DFT results

r2SCAN+rVV10 gives orthorhombic Cs₂AgCl₂F₂ (space group Cmce) a 5p-projected electron count per Cs site in the occupied bands of 6.0, a centroid of the occupied Cs 5p PDOS (E_VBM = 0) of -6.38 eV, a 4d-projected electron count per Ag site in the occupied bands of 9.4, a centroid of the occupied Ag 4d PDOS (E_VBM = 0) of -2.98 eV, a 3p-projected electron count per Cl site in the occupied bands of 5.6 and a centroid of the occupied Cl 3p PDOS (E_VBM = 0) of -1.74 eV.
PET-MAD-S 1.6 (machine-learned potential) gives orthorhombic calcium orthostannate (space group Pbam) (+3% biaxial strain in the (001) plane) a lowest zone-centre optic mode frequency (negative when imaginary) of 100.4 cm⁻¹.
r2SCAN+rVV10 predicts that hexagonal tungsten diselenide (space group P6̄m2) (at 600 K) has a κL ∥ a (within one 100 nm grain) of 15 W/m-K, a lattice thermal conductivity κL of an individual 100 nm crystallite along the b axis of 15 W/m-K and a lattice thermal conductivity κL of an individual 100 nm crystallite along the c axis of 0.34 W/m-K.
r2SCAN meta-GGA gives tetragonal Zn₃MnS₄ (space group I4̄2m) a bulk modulus B of 74 GPa.
r2SCAN+rVV10 predicts that C5H9CdClN2S3 (space group P-1) has a bulk modulus B of 14 GPa.
r2SCAN meta-GGA gives orthorhombic Li₂PaSe₃ (space group Immm) a calculated bandgap energy of 0.76 eV.
WC gives Ga5NPAs3 (space group Cm) (remark: doubtful: it includes the strain energy of another functional's geometry) a formation energy per atom of -0.30 eV per atom.
r2SCAN meta-GGA predicts that Zr3In on AlAs(110) has a specific interface energy γi of 0.28 J m⁻².
HSE06+SOC gives holes in Sr3Hf2TiO9 (space group P-3m1) a Seebeck coefficient at 900 K and a carrier concentration of 1e+18 cm⁻³ of 838 uV/K, a Seebeck coefficient at 900 K and a carrier concentration of 1e+19 cm⁻³ of 640 uV/K, a Seebeck coefficient at 900 K and a carrier concentration of 1e+20 cm⁻³ of 442 uV/K and a Seebeck coefficient at 900 K and a carrier concentration of 1e+21 cm⁻³ of 244 uV/K.
r2SCAN meta-GGA predicts that monoclinic Li₃RhNp₂Se₆ (space group C2/m) has a 4d-projected electron count per Rh site in the occupied bands of 8.0, a centroid of the occupied Rh 4d PDOS (E_VBM = 0) of -2.75 eV, a 6d-projected electron count per Np site in the occupied bands of 2.0, a 5f-projected electron count per Np site in the occupied bands of 4.2, a centroid of the occupied Np 5f PDOS (E_VBM = 0) of -0.70 eV and a 4p-projected electron count per Se site in the occupied bands of 4.7.
r2SCAN+U gives orthorhombic MgCrSi₂O₆ (space group Pbca) a calculated min. direct gap of 2.29 eV.
HSE06+SOC predicts that Ge/GaAs0.8125P0.1875 on GaP0.5625Sb0.4375(110) (remark: this method failed a lab check: barrier for electrons) has a conduction band offset (GaAs₀.₈₁₂₅P₀.₁₈₇₅ relative to Ge) of 0.066 eV.
r2SCAN+rVV10 predicts that orthorhombic RbPbPS₄ (space group P2₁2₁2₁) has a F_vib(50 K) of 36 meV atom⁻¹, a F_vib(100 K) of 31 meV atom⁻¹, a F_vib(200 K) of 8 meV atom⁻¹, a F_vib(298 K) of -25 meV atom⁻¹, a F_vib(600 K) of -166 meV atom⁻¹ and a F_vib(1000 K) of -412 meV atom⁻¹.
PET-MAD-S 1.6 (machine-learned potential) gives rhombohedral ordered PbCdS₁.₅Se₀.₅ (space group R3̄m) (+2.4% shear strain between [1-100] and [0001]) (remark: without LO-TO splitting) a highest optical phonon frequency at Γ of 257 cm⁻¹.
r2SCAN+rVV10 predicts that the point defect V_{Bi}⁰ in rhombohedral bismuth arsenide (space group R3m) (Bi-rich) has a formation energy E_f of 2.17 eV.
r2SCAN+rVV10 with HSE06 band edges predicts that the point defect Zn_{Te} in tetragonal Zn₃BeTe₄ (space group I4̄2m) has a no. of unpaired e⁻ (charge +2) of 0.00, a no. of unpaired e⁻ (charge +1) of 1, a no. of unpaired e⁻ (charge 0) of 0.00, a no. of unpaired e⁻ (charge -1) of 1 and a no. of unpaired e⁻ (charge -2) of 0.00.